{"formula": "MgVB₂O₆", "sg": "R3̄, no. 148", "xc": "r²SCAN+U", "volume of the unit cell (hexagonal axes) [Å³]": 267.9, "number of formula units Z": 3, "volume per atom [Å³]": 8.930}
{"formula": "SnRu₂Ce₂", "sg": "Cmmm, no. 65", "xc": "r²SCAN", "volume of the unit cell (Z = 2) [Å³]": 220.1}
{"formula": "NiHf₄Si", "sg": "P4/mcc, no. 124", "xc": "PBE", "volume of the unit cell [Å³]": 220.3, "number of atoms in the cell": 12, "volume per atom [Å³]": 18.36}
{"formula": "CdCaK₂Sb₂", "sg": "P4̄m2, no. 115", "xc": "HISS", "volume of the unit cell (Z = 1) [Å³]": 209.8}
{"formula": "cubic SrMoO3", "sg": "Pm-3m", "xc": "PBE", "volume of the unit cell (Z = 1) [Å³]": 63.78}
{"formula": "CsSiTe₃", "sg": "P1̄, no. 2", "xc": "r²SCAN-L", "volume of the unit cell [Å³]": 404.3, "number of formula units Z": 2}
{"formula": "NbAs", "sg": "I4₁md, no. 109", "xc": "PBE", "volume of the unit cell (Z = 4) [Å³]": 141.7}
{"formula": "CoN", "sg": "Fm3̄m, no. 225", "xc": "PBEsol", "volume of the unit cell [Å³]": 61.59, "number of atoms in the cell": 8}
{"formula": "CoRu2Sb", "sg": "P4/mmm", "xc": "PET-OMat-S (machine-learned potential)", "remark": "not the ground state", "volume of the unit cell [Å³]": 59.04, "number of atoms in the cell": 4, "volume per atom [Å³]": 14.76}
{"formula": "FeMnN₂", "sg": "P4̄m2, no. 115", "xc": "r²SCAN", "volume of the unit cell [Å³]": 43.16, "number of formula units Z": 1}
{"formula": "Ga₇YGd₂₄O₄₈", "sg": "Cm, no. 8", "xc": "r²SCAN", "volume of the unit cell (160 atoms) [Å³]": 2235, "volume per atom [Å³]": 13.97}
{"formula": "CsTlBrF2", "sg": "Imm2", "xc": "PBE", "volume of the unit cell [Å³]": 588.4, "number of formula units Z": 4}
{"formula": "RuNi2Cu2", "sg": "R-3m", "xc": "SevenNet-0 (machine-learned potential)", "volume of the unit cell (hexagonal axes, 15 atoms) [Å³]": 181.6}
{"formula": "LaIrP", "sg": "I41md", "xc": "r²SCAN", "volume of the unit cell [Å³]": 247.7, "number of formula units Z": 4}
{"formula": "Mg₈Y₃", "sg": "R3̄m, no. 166", "xc": "r²SCAN", "volume of the unit cell (hexagonal axes) [Å³]": 822.7, "number of atoms in the cell": 33}
{"formula": "HgSn₅Se₆", "sg": "C2/m, no. 12", "xc": "PBEsol", "volume of the unit cell [Å³]": 615.6, "number of formula units Z": 2}
{"formula": "Ru₂LiO₄", "sg": "Fd3̄m, no. 227", "xc": "r²SCAN", "volume of the unit cell [Å³]": 593.0, "number of formula units Z": 8, "volume per atom [Å³]": 10.59}
{"formula": "YBiFe₆B₈O₂₄", "sg": "P2, no. 3", "xc": "r²SCAN+U", "volume of the unit cell (40 atoms) [Å³]": 402.8}
{"formula": "Li", "sg": "Cmcm, no. 63", "xc": "PBEsol", "volume of the unit cell [Å³]": 80.94, "number of atoms in the cell": 4}
{"formula": "IrTi₂GaLi₂O₈", "sg": "P2₁2₁2₁, no. 19", "xc": "r²SCAN+U", "volume of the unit cell (Z = 4) [Å³]": 574.0}
{"formula": "Sn₂Lu₂O₇", "sg": "C2/m, no. 12", "xc": "r²SCAN+D3(BJ)-ATM", "volume of the unit cell [Å³]": 338.4, "number of atoms in the cell": 22, "volume per atom [Å³]": 15.38}
{"formula": "AlIrLi₂", "sg": "F4̄3m, no. 216", "xc": "r²SCAN", "volume of the unit cell [Å³]": 209.8, "number of formula units Z": 4}
{"formula": "CuK₃Cs₂O₂Te", "sg": "P4̄m2, no. 115", "xc": "PBEsol", "volume of the unit cell (Z = 1) [Å³]": 287.8, "volume per atom [Å³]": 31.98}
{"formula": "CuCoRhW", "sg": "F4̄3m, no. 216", "xc": "LDA", "volume of the unit cell (16 atoms) [Å³]": 199.0}
{"formula": "TiZrSi₄", "sg": "Amm2, no. 38", "xc": "PET-OMat-S (machine-learned potential)", "volume of the unit cell (12 atoms) [Å³]": 187.3, "volume per atom [Å³]": 15.61}
{"formula": "Rh2Cd3AuZn6", "sg": "I4mm", "xc": "r²SCAN", "volume of the unit cell (Z = 2) [Å³]": 379.6}
{"formula": "VTaH", "sg": "Cm, no. 8", "xc": "PET-OMat-S (machine-learned potential)", "volume of the unit cell [Å³]": 68.45, "number of atoms in the cell": 6}
{"formula": "Rb5AuI4", "sg": "I4/mmm", "xc": "PET-OMat-S (machine-learned potential)", "volume of the unit cell [Å³]": 1028, "number of formula units Z": 2}
{"formula": "SnCdO₂", "sg": "P4/nmm, no. 129", "xc": "rev-vdW-DF2", "volume of the unit cell [Å³]": 143.2, "number of formula units Z": 2, "volume per atom [Å³]": 17.90}
{"formula": "K3FeTe2O9", "sg": "P-3m1", "xc": "r²SCAN+U", "volume of the unit cell (Z = 1) [Å³]": 183.6, "volume per atom [Å³]": 12.24}
{"formula": "CdNi₃N", "sg": "Pm3̄m, no. 221", "xc": "r²SCAN", "volume of the unit cell [Å³]": 55.90, "number of formula units Z": 1}
{"formula": "BiB₁₅Se₁₆", "sg": "Cm, no. 8", "xc": "r²SCAN+D4", "volume of the unit cell [Å³]": 1115, "number of formula units Z": 2, "volume per atom [Å³]": 17.42}